DFT results

At the the study of a defect in HSE06 (with r²SCAN's lattice and size correction) level, Cu on Ga's site in wurtzite GaN [P63mc] shows an E_C − E_D (HSE06) of 2.80 eV, a defect acceptor charge transition level (CTL) relative to E_V from the HSE06 hybrid functional of 1.11 eV and a HSE06-calculated depth ΔE of the deepest defect level from the closer of E_c and E_v of 1.11 eV.

According to the study of a defect in HSE06 (with r²SCAN+rVV10's lattice and size correction), interstitial H in GaB4As5 [I-4] has an E_C − E_D (HSE06) of 1.11 eV, a defect acceptor charge transition level (CTL) relative to E_V from the HSE06 hybrid functional of 0.86 eV, a HSE06-calculated depth ΔE of the deepest defect level from the closer of E_c and E_v of 0.86 eV and a H⁺ interstitial formation energy at the valence band edge with respect to gas-phase H₂ (HSE06 hybrid functional) of 1.87 eV.

At the the study of a defect in HSE06 (on r²SCAN+rVV10's structures) level, a Zr-on-Pa substitution in PaOI₃ [No. 12] shows an E_C − E_D (HSE06) of 1.66 eV, a defect acceptor charge transition level (CTL) relative to E_V from the HSE06 hybrid functional of 0.37 eV and a HSE06-calculated depth ΔE of the deepest defect level from the closer of E_c and E_v of 0.37 eV.